Computed values

Calculations on PtCr3V4 [P4/mmm] with r2SCAN meta-GGA yield an elastic constant (C11) of 263 GPa, an elastic constant (C12) of 97.4 GPa, an elastic constant (C13) of 75.7 GPa, an elastic constant (C33) of 302 GPa, an elastic constant (C44) of 85.7 GPa and an elastic constant (C66) of 112 GPa.

Calculations on calcium metagermanate [C2/c] with r2SCAN meta-GGA yield an elastic constant (C11) of 167 GPa, an elastic constant (C12) of 77.3 GPa, an elastic constant (C13) of 63.7 GPa, an elastic constant (C22) of 108 GPa, an elastic constant (C23) of 62.0 GPa and an elastic constant (C33) of 198 GPa.

With r2SCAN+rVV10, we obtain for GaLa3Sb [P2_1/m] an elastic constant (C44) of 31.7 GPa, an elastic constant (C55) of 22.8 GPa, an elastic constant (C66) of 45.2 GPa, an elastic constant (C15) of 6.2 GPa, an elastic constant (C25) of 6.9 GPa and an elastic constant (C35) of 2.8 GPa.

With r2SCAN meta-GGA, we obtain for ScAg5F8 [C2] an elastic constant (C44) of 4.5 GPa, an elastic constant (C55) of 5.2 GPa, an elastic constant (C66) of 3.7 GPa, an elastic constant (C15) of -2.3 GPa, an elastic constant (C25) of -5.0 GPa and an elastic constant (C35) of -5.2 GPa.

Calculations on MoYN3 [P2_1/m] with r2SCAN meta-GGA yield an elastic constant (C11) of 184 GPa, an elastic constant (C12) of 95.9 GPa, an elastic constant (C13) of 92.0 GPa, an elastic constant (C22) of 251 GPa, an elastic constant (C23) of 113 GPa and an elastic constant (C33) of 182 GPa.

Calculations on AuIrHf4 [P4/mmm] with r2SCAN meta-GGA yield an elastic constant (C11) of 227 GPa, an elastic constant (C12) of 125 GPa, an elastic constant (C13) of 130 GPa, an elastic constant (C33) of 194 GPa, an elastic constant (C44) of 90.2 GPa and an elastic constant (C66) of 66.0 GPa.

With r2SCAN+U, we obtain for Ca2HfVO6 [P21/c] an elastic constant (C11) of 290 GPa, an elastic constant (C12) of 149 GPa, an elastic constant (C13) of 99.9 GPa, an elastic constant (C22) of 307 GPa, an elastic constant (C23) of 103 GPa and an elastic constant (C33) of 328 GPa.

Calculations on Ga3Au4MgSr2 [P-4m2] with r2SCAN meta-GGA yield an elastic constant (C11) of 96.5 GPa, an elastic constant (C12) of 48.6 GPa, an elastic constant (C13) of 66.8 GPa, an elastic constant (C33) of 91.2 GPa, an elastic constant (C44) of 26.3 GPa and an elastic constant (C66) of 16.5 GPa.